Computed values

1. BAs (110)/ZnSnF6 (01-12) stack: r2SCAN+rVV10 work of interfacial separation 0.604 J/m2, minimum distance across the interface d_min 1.49 Å, interfacial dipole -1.21 eV
2. Ba4Bi3SbO12 (space group C2/m, No. 12): r2SCAN + SOC (remark: The undoped crystal's own electrons and holes change the coefficient by 10 μV/K or more up to 10¹⁸ per cm³ at 900 K, and the second set's often at heavier doping and lower temperature too. Those values hang on the gap, and on giving electrons and holes the same relaxation time. r2SCAN usually makes a gap too narrow. HSE06 gives these bands a gap of 1.33 eV) thermopower S (undoped, best-conducting direction, 600 K) -58 μV/K, thermopower S (undoped, best-conducting direction, 900 K) 18 μV/K, 600 K undoped thermopower along the axis of second-highest σ 112 μV/K, 900 K undoped thermopower along the axis of second-highest σ 98 μV/K, Seebeck coefficient S of the undoped material at 600 K along the principal axis of lowest conductivity -356 μV/K, Seebeck coefficient S of the undoped material at 900 K along the principal axis of lowest conductivity -150 μV/K
3. TlCuRhCl6 (space group C2, No. 5): r2SCAN+U+rVV10 Néel transition temperature 3.5 K, magnetic ordering temperature in the mean-field approximation 4.8 K, Weiss temperature θW -0.56 K, spin wave (SW) bandwidth WSW 3.2 meV
4. LiB13C2 (space group Imma, No. 74), hydrogen interstitial defect: DD-RSH-CAM charge-state transition level (+1/-1) referenced to the VBM 1.39 eV, charge-state transition level (+1/-1) under the CBM 2.24 eV
5. Mg2NiPdGa4 (space group Amm2): r2SCAN meta-GGA worst-axis ρ0λ 17.9 ×10⁻¹⁶ Ω m²
6. 4H-SiC, missing carbon atom neighboring substitutional phosphorus on the carbon site: HSE06 hybrid DFT magnetic moment (q = +3) 0 Bohr magnetons, magnetic moment (q = +2) 1 Bohr magnetons, magnetic moment (q = +1) 0 Bohr magnetons, magnetic moment (q = -1) 0 Bohr magnetons
7. HfWS3Se (space group R3m, No. 160): rVV10 density of states within about 0.2 eV of the Fermi energy 0.276 states/eV per atom
8. AgNb2PS10 (space group C2/c, No. 15): r2SCAN+rVV10 average Bader volume per Ag atom 20.1 Å³, average Bader volume per Nb atom 12.1 Å³, average Bader volume per P atom 9.9 Å³, average Bader volume per S atom 24.7 Å³
9. Rh2Ir3S8 (space group C2/m, No. 12): r2SCAN meta-GGA Fermi-level DOS including spin-orbit effects 0.50 per eV per atom, E_coh (SOC) 4.55 eV per atom
10. C5H16N2O11S2U (space group P-1): r2SCAN + SOC magnitude of the valence-band spin splitting 0.00 meV, valence-band spin-splitting coefficient α 0.00 eV Å, magnitude of the conduction-band spin splitting 0.00 meV, coefficient α of the linear-in-k spin splitting in the conduction band 0.00 eV Å
11. Ca2OS (space group R-3m, No. 166): r2SCAN meta-GGA frequency of the lowest Γ-point optical mode (negative values denote imaginary frequencies) 166.9 cm-1, orientation-averaged phonon thermal conductivity at 300 K 5.789 W/mK, phonon thermal conductivity perpendicular to the c-axis at 300 K 5.006 W/mK, lattice thermal conductivity in the c direction at 300 K 7.355 W/mK, average κL at 300 K (isotopically pure) 5.881 W/mK
12. Mg4ZnO5 (space group R-3m, No. 166), at 3 GPa: rigid-ion Morse (force field) atomic volume 9 A^3/atom